* orthorhombic Na2ZnF4 [Pbam, orthorhombic], (1 0 1) facet: r²SCAN surface energy 0.5 J/m²
* monoclinic Ca2LaScSe4 [P2/m, monoclinic]: r²SCAN+rVV10 wavelength (dip in reflectance) 500 nm, reflectance (dip in reflectance) 10 %
* monoclinic Hf4PS5 [C2/m, monoclinic]: r²SCAN interband ε2 (3 eV) 6.2, interband ε2 (5 eV) 6.2
* Ba3La3MgSe8 [R-3m]: r²SCAN+rVV10 states at the Fermi level 0.26 per eV per atom
* trigonal KCdZn2(BO3)2F [P-31c, trigonal], evaluated at temperature T = 300 K: r²SCAN median speed (heat carriers) 2.7 km/s
* CaPd3Ti4O12 [Im-3]: r²SCAN field gradient's asymmetry (O) 0.79, quadrupole coupling size (O) 3.52 MHz, highest NQR line (O) 0.965 MHz
* rhombohedral PtSi64 [R-3m, rhombohedral]: r²SCAN volume 20 Å³ per atom
* CdThF6 [Fm-3m]: r²SCAN volume 22 Å³ per atom